r2SCAN predicts that Nb7Ge (C2/m, No. 12) has a volume of the unit cell (16 atoms) of 281.9 Å³ and a volume per atom of 17.62 Å³.

PET-MAD-S 1.6 (machine-learned potential) predicts that Tl4In3GaC6 (Pm) has a conventional cell volume of 248.9 Å³ and a number of formula units Z of 1.

HSE06+D3 gives Ga3CrTe6 (P-31m, No. 162) a volume of the unit cell of 568.0 Å³, a number of formula units Z of 2 and a volume per atom of 28.40 Å³.

LDA gives CrAsO4 (Cmcm, No. 63) (remark: not the ground state) a unit cell volume of 255.3 Å³, a number of atoms in the cell of 24 and a volume per atom of 10.64 Å³.

LDA gives TaVC2 (P-6m2, No. 187) a conventional cell volume (Z = 1) of 38.86 Å³ and a volume per atom of 9.714 Å³.

r2SCAN+U gives Ni2(SO4)3 (R-3, No. 148) a conventional cell volume (hexagonal axes) of 1252 Å³ and a number of formula units Z of 6.

rev-vdW-DF2 gives YScAu2Ge2 (P3m1, No. 156) a volume of the unit cell of 118.5 Å³, a number of formula units Z of 1 and a volume per atom of 19.76 Å³.

PBEsol predicts that CsGdZnTe3 (Cmcm, No. 63) has a unit cell volume of 849.1 Å³ and a number of formula units Z of 4.

MACE-MPA-0 (a learned potential that was trained on PBE), at its own relaxed structure and not DFT's predicts that Li3N (P6/mmm) has a conventional cell volume (Z = 1) of 43.76 Å³.

PBE gives Sn7Si (P-43m, No. 215) a unit cell volume of 274.3 Å³ and a number of formula units Z of 1.

r2SCANh gives TbCoO3 (Pnma, No. 62) a cell volume (20 atoms) of 203.6 Å³ and a volume per atom of 10.18 Å³.

rMS-RPBEl gives Sc2Te (P63/mmc) a volume of the unit cell (6 atoms) of 159.6 Å³ and a volume per atom of 26.61 Å³.

r2SCAN predicts that In5PAs4 (I4/mmm, No. 139) has a conventional cell volume of 450.2 Å³ and a number of formula units Z of 2.

PBEsol gives Ba2FeSbO6 (Fm-3m, No. 225) (remark: not the ground state) a unit-cell volume of 527.6 Å³ and a number of formula units Z of 4.

r2SCAN predicts that NaYTe2 (R-3m) has a unit cell volume (hexagonal axes) of 381.4 Å³, a number of atoms in the cell of 12 and a volume per atom of 31.78 Å³.

r2SCAN+rVV10 gives ordered GaAs0.5P0.5 (Pmc21, No. 26) a unit cell volume (8 atoms) of 170.0 Å³ and a volume per atom of 21.25 Å³.

LDA predicts that 4H-Ag has a conventional cell volume (4 atoms) of 64.14 Å³.

r2SCAN predicts that Sc4S (R-3m) has a unit cell volume (hexagonal axes) of 342.6 Å³, a number of formula units Z of 3 and a volume per atom of 22.84 Å³.

PBEsol predicts that MgCdSSe (Pmc21) has a unit cell volume of 202.3 Å³ and a number of atoms in the cell of 8.

r2SCAN gives ThPu2O6 (P-3m1, No. 164) a cell volume V (Z = 1) of 123.0 Å³.

HSEsol predicts that Li2BaAs2 (Immm, No. 71) has a volume of the conventional unit cell of 217.8 Å³ and a number of formula units Z of 2.

r2SCAN predicts that NaTlPdF6 (P42nm, No. 102) has a cell volume (Z = 2) of 265.1 Å³ and a volume per atom of 14.73 Å³.

r2SCAN gives Li2Sc2Hf2N5 (P-3m1, No. 164) a conventional cell volume of 118.0 Å³ and a number of formula units Z of 1.

r2SCAN+U+rVV10 gives Cs3Fe2Cl9 (P-3m1, No. 164) a cell volume of 385.0 Å³ and a number of atoms in the cell of 14.